1. tetragonal LaBi2Cu2O4Te2 (I4/mmm): r2SCAN+rVV10 interband imaginary permittivity ε″ at 3 eV 4.9, interband imaginary permittivity ε″ at 5 eV 8.0
2. tetragonal MgGa4 (I4/mmm): DFT (r2SCAN) interband imaginary permittivity ε″ at 0.5 eV 42, interband imaginary permittivity ε″ at 0.75 eV 56, interband imaginary permittivity ε″ at 1 eV 38, interband imaginary permittivity ε″ at 1.25 eV 23, interband imaginary permittivity ε″ at 1.5 eV 37, interband imaginary permittivity ε″ at 2 eV 49
3. Y3CuAl3Sn2 (P-62m): DFT (r2SCAN) interband imaginary permittivity ε″ at 0.5 eV 24, interband imaginary permittivity ε″ at 0.75 eV 17, interband imaginary permittivity ε″ at 1 eV 16, interband imaginary permittivity ε″ at 1.25 eV 23, interband imaginary permittivity ε″ at 1.5 eV 29, interband imaginary permittivity ε″ at 2 eV 26
4. orthorhombic Sc2TiIr3 (Cmmm): DFT (r2SCAN) interband imaginary permittivity ε″ at 0.5 eV 62, interband imaginary permittivity ε″ at 0.75 eV 31, interband imaginary permittivity ε″ at 1 eV 26, interband imaginary permittivity ε″ at 1.25 eV 21, interband imaginary permittivity ε″ at 1.5 eV 21, interband imaginary permittivity ε″ at 2 eV 17
5. orthorhombic Eu2AgSi3 (Fddd): DFT (r2SCAN) interband imaginary permittivity ε″ at 0.5 eV 34, interband imaginary permittivity ε″ at 0.75 eV 20, interband imaginary permittivity ε″ at 1 eV 16, interband imaginary permittivity ε″ at 1.25 eV 15, interband imaginary permittivity ε″ at 1.5 eV 13, interband imaginary permittivity ε″ at 2 eV 13
6. ZrNiGa2 (Cmcm): DFT (r2SCAN) interband imaginary permittivity ε″ at 3 eV 17, interband imaginary permittivity ε″ at 5 eV 13
7. orthorhombic SrNiGe2 (Cmcm): DFT (r2SCAN) interband imaginary permittivity ε″ at 0.5 eV 47, interband imaginary permittivity ε″ at 0.75 eV 31, interband imaginary permittivity ε″ at 1 eV 22, interband imaginary permittivity ε″ at 1.25 eV 16, interband imaginary permittivity ε″ at 1.5 eV 13, interband imaginary permittivity ε″ at 2 eV 10
8. orthorhombic Y2Pt3Si5 (Ibam): DFT (r2SCAN) interband imaginary permittivity ε″ at 0.5 eV 51, interband imaginary permittivity ε″ at 0.75 eV 33, interband imaginary permittivity ε″ at 1 eV 27, interband imaginary permittivity ε″ at 1.25 eV 25, interband imaginary permittivity ε″ at 1.5 eV 21, interband imaginary permittivity ε″ at 2 eV 17